First-principles data

Al8Cu2IrPt in C222, #21, Si_Al center (next to 11 Al, 2 Cu and 2 Ir), 1 out of 24 by PBE -> lattice constant a 5.000 Å, lattice constant b 8.593 Å, lattice constant c 8.646 Å, mean distance from the doped site to its 15 nearest neighbours 2.964 Å, change in volume per atom -0.393 %
beta-silicon carbide, under 5 GPa pressure by PBEsol -> lattice constant a 4.325 Å, density 3.291 g/cm³, mean distance to the nearest neighbour 1.873 Å, shortest distance from Si to its first shell of neighbours 1.873 Å, longest distance from Si to its first shell of neighbours 1.873 Å, change in volume -2.146 % [measured: SiC (3C, F-43m) at ambient pressure: a = 4.36 Å (300 K); SiC (β, F-43m) at ambient pressure: density 3.2 g/cm³ (powder)]
TiPdSi in P4/nmm by PBEsol -> lattice constant a 3.369 Å, lattice constant c 8.030 Å, density 6.644 g/cm³, mean distance to the nearest neighbour 2.569 Å
CsBr2F in P4/mmm, +1% biaxial strain in the (001) plane by r2SCAN -> lattice constant a 4.314 Å, lattice constant c 7.314 Å, density 3.804 g/cm³, mean distance to the nearest neighbour 2.566 Å, shortest distance from F to its first shell of neighbours 2.471 Å, longest distance from F to its first shell of neighbours 2.471 Å